compound	symmetry	functional	remark	result
double perovskite ReCoSr2O6	-	PBEsol	-	unit cell volume 240.2 Å³; number of atoms in the cell 20
AuV4SiB2	Amm2, orthorhombic	PBEsol	-	unit cell volume (16 atoms) 192.6 Å³
WC-type VN	P-6m2	r²SCAN	-	volume of the unit cell 16.96 Å³; number of atoms in the cell 2; volume per atom 8.482 Å³
TaBaRbO4	P4/nmm, tetragonal	r²SCAN	-	unit cell volume 228.3 Å³; number of formula units Z 2
Pd10VNb	C2/m, monoclinic	PET-OMat-S (machine-learned potential)	-	unit cell volume (24 atoms) 366.1 Å³
In2PSb	C222, orthorhombic	PBEsol	-	volume of the conventional unit cell (8 atoms) 191.3 Å³; volume per atom 23.92 Å³
Mn3W2MoNb3Ta3	Imm2, orthorhombic	PBEsol	-	cell volume V (24 atoms) 365.9 Å³
Ni5RuTa2	Cmmm, orthorhombic	r²SCAN	-	cell volume 199.2 Å³; number of atoms in the cell 16
PtCd3Se3Te	P4/mmm	PET-MAD-S 1.6 (machine-learned potential)	-	unit cell volume (8 atoms) 182.3 Å³
YBe3	R-3m	r²SCAN	-	unit cell volume (hexagonal axes, Z = 9) 484.9 Å³
RbCsTe	P4/nmm, tetragonal	PBEsol	-	cell volume 319.9 Å³; number of atoms in the cell 6
Zr4Ti4Zn4GaSi3	I222	PBEsol	-	cell volume V (32 atoms) 514.1 Å³
Al9Ni2Sr	P6/mmm, hexagonal	rMS-RPBEl	-	unit cell volume (12 atoms) 214.2 Å³
AlNbHf3Si3	Pm, monoclinic	PET-OMAD-S (machine-learned potential)	-	unit-cell volume 134.0 Å³; number of atoms in the cell 8; volume per atom 16.75 Å³
SiCl3	R-3, rhombohedral	PET-OMAD-S+D3(BJ) (machine-learned potential)	-	unit cell volume (hexagonal axes, 24 atoms) 649.8 Å³
BaHCl	P63/mmc	r²SCAN	-	unit cell volume 141.3 Å³; number of formula units Z 2; volume per atom 23.54 Å³
Ba2VS4	Pnma	r²SCAN	-	volume of the conventional unit cell (28 atoms) 757.7 Å³; volume per atom 27.06 Å³
H4AsF	P6_3mc, hexagonal	PBEsol	doubtful	unit-cell volume (Z = 2) 300.2 Å³
cubic Na3SbSe4	I-43m	r²SCAN+rVV10	-	conventional cell volume 409.4 Å³; number of atoms in the cell 16; volume per atom 25.59 Å³
In3ScLi4Si8O24	P2, monoclinic	r²SCAN	-	volume of the unit cell 448.4 Å³; number of atoms in the cell 40
FePtP	P4/nmm	r²SCAN	-	cell volume V 76.39 Å³; number of atoms in the cell 6
Nb2TiC2	Immm, orthorhombic	r²SCAN+SOC	-	volume of the unit cell 129.0 Å³; number of atoms in the cell 10; volume per atom 12.90 Å³
CrW4Nb5	P4/mmm, tetragonal	r²SCAN+rVV10	-	unit-cell volume (Z = 1) 163.1 Å³; volume per atom 16.31 Å³
Mn2BaNP	Cmcm, orthorhombic	PBEsol	not the ground state	conventional cell volume (Z = 4) 290.8 Å³; volume per atom 14.54 Å³
L11 CuNi	R-3m	PBEsol	-	cell volume (hexagonal axes, Z = 3) 64.64 Å³
Zr2Ta3Ga4	P21/c	r²SCAN	-	volume of the conventional unit cell 317.5 Å³; number of atoms in the cell 18; volume per atom 17.64 Å³
TiMoN2	P-3m1	LDA	-	unit cell volume (Z = 1) 37.91 Å³; volume per atom 9.477 Å³
Zr2S3Se	P3m1, trigonal	PBE+D3(BJ)	-	unit cell volume 133.5 Å³; number of formula units Z 1
Sc2CSe	P6_3/mmc, hexagonal	r²SCAN	-	conventional cell volume (Z = 2) 131.0 Å³
monoclinic WCaSr2O6	-	B3LYP	-	unit cell volume 284.0 Å³; number of atoms in the cell 20
Pb2Ru	I4/mcm, tetragonal	SevenNet-l3i5 (machine-learned potential)	-	conventional cell volume (12 atoms) 271.5 Å³
Na2SrSiO4	I-42m	optB88-vdW	-	cell volume V (Z = 2) 211.4 Å³; volume per atom 13.21 Å³